{"formula": "NbNiCuAl", "sg": "F-43m", "xc": "HSE06", "lowest optical phonon at the zone centre (negative if imaginary) [cm⁻¹]": 139.9}
{"formula": "PuOBr", "sg": "P4/nmm", "xc": "r2SCAN+U", "electrons per atom (filled shells, Pu 6d)": 1.2, "band centre from the valence band top (filled shells, Pu 6d) [eV]": -4.50, "electrons per atom (filled shells, Pu 5f)": 5.2, "band centre from the valence band top (filled shells, Pu 5f) [eV]": -1.04, "electrons per atom (filled shells, O 2p)": 4.7, "band centre from the valence band top (filled shells, O 2p) [eV]": -4.23}
{"formula": "Sc4Mg5", "sg": "I4/mmm", "xc": "r2SCAN", "remark": "metallic, and in good metals electrons carry most of the heat", "bulk over shear modulus": 1.88, "longitudinal sound speed [km/s]": 5.89, "transverse sound speed [km/s]": 3.28, "mean sound speed [km/s]": 3.66, "Debye temperature [K]": 380, "minimum lattice thermal conductivity [W/(m K)]": 0.84}
{"formula": "AcRu2Si2", "sg": "I4/mmm, No. 139", "xc": "r2SCAN", "volume [Å³ per atom]": 19.0}